## CsBaF₃ (space group R3c)
AFQMC on cohesion (against r2SCAN+rVV10) results
correction by AFQMC to the cohesive energy: -0.11 eV per atom

## ordered InSe₀.₂₅S₀.₇₅ (space group Cm), (100) plane strained biaxially by -1%
r2SCAN50 results
computed band gap: 3.92 eV

## Ba₂MgPd₄Sb₃ (space group P4̄m2)
r2SCAN results
mean Bader charge (Ba): 1.27 e
mean Bader charge (Mg): 1.48 e
mean Bader charge (Pd): -0.84 e
mean Bader charge (Sb): -0.21 e

## (100) TaRe surface (space group Pm3̄m)
r2SCAN results
work function: 3.17 eV

## CdTe₂ (space group Pa3̄), temperature: 600, bands: hse06, carriers: holes, doping: 19
phonons at Γ and the response to a field (r2SCAN+rVV10) results
static permittivity, as AMSET was given it: 21.0
polar phonon's effective energy: 14 meV

## Sr₂RhPtSn₄ (space group Amm2), 119Sn Mössbauer resonance
r2SCAN results
mean isomer shift against CaSnO3 or SnO2: 2.00 mm/s

## Ba₂CdNpS₅ (space group Cmc2₁)
r2SCAN+rVV10 results
electron mass (along a): 5.7 m_e
electron mass (along c): 22 m_e
electron mass (along b): 40 m_e

## La₂Ni₃ (space group Cmce)
r2SCAN results
absorption of a small sphere in water (400 to 700 nm): 13 μm²/μm³
absorption of a small sphere in water (700 to 1350 nm): 4.1 μm²/μm³

## La12Co6Al (space group Im-3)
r2SCAN results
Curie Weiss temperature: 205 K

## SrAuScSe₃ (space group Cmcm)
HSE06 results
computed least direct gap: 1.84 eV
computed band gap with spin-orbit coupling: 1.65 eV
computed least direct gap with spin-orbit coupling: 1.79 eV

## Zn₃BeTe₄ (space group I4̄2m), carriers: both
a thermal average over PBEsol's bands (fitted to HSE06's, with spin-orbit coupling) results
electrons' conductivity mass on HSE06's bands: 0.219 mₑ
holes' conductivity mass on HSE06's bands: 0.484 mₑ

## LiSr₃BiO₆ (space group C2/c)
r2SCAN results
electron density of states mass: 0.52 m_e
effective density of conduction states at 300 K: 9.5e+18 per cm³
distance to the next conduction band: 0.68 eV
hole mass: 2.8 m_e
hole density of states mass: 3.2 m_e
effective density of valence states at 300 K: 1.4e+20 per cm³

## Zr₄MnNiP₂ (space group Pm)
r2SCAN results
elastic constant (C46): 9.3 GPa

## PtSiSb (space group Pbca), Ge dopant on a Sb site (Ge_Sb), in the growth limit that most favours this defect
r2SCAN with HSE06 band edges results
formation energy with Fermi level in mid gap: 0.41 eV

## (113̄) Y₂CoCrO₆ surface (space group P2₁/c), top layer 3 O, then O, from the bulk band edges
HSE06 results
surface ionization energy: 6.81 eV

## Li7Sn2 (space group Cmmm)
HSE06 + spin-orbit coupling results
undoped Seebeck coefficient with scattering by density of states (300 K): 2 μV/K
undoped Seebeck coefficient with scattering by density of states (600 K): -2 μV/K
undoped Seebeck coefficient with scattering by density of states (900 K): -8 μV/K